DFT results

rhombohedral Ni₄As₃Se₅ (R3) by r²SCAN => net moment per formula unit 0.7 μB
MgMnO₃ ilmenite by GGA-PBE (remark: not the ground state) => net magnetic moment 3.0 μB/formula unit
monoclinic Li₂Gd₄Bi₈O₁₉ (C2) by r²SCAN => total magnetic moment 0.00 μB/formula unit
Pr2Co2I (P63/mmc) by DFT-LDA => total spin moment per formula unit 0.00 μB
rhombohedral NaHS (R3m) by rev-vdW-DF2 => total magnetic moment per formula unit 0.00 μB
trigonal Ta₃VTe₈ (P3m1) by revTPSS (remark: another spin order may be lower) => net magnetic moment 0.76 μB/formula unit
tetragonal TlCo₆InO₈ (I4/m) by r²SCAN => magnetic moment 0.00 μB/formula unit
Na2Te (Fm-3m) by r²SCAN+rVV10 => net magnetic moment 0.00 μB/formula unit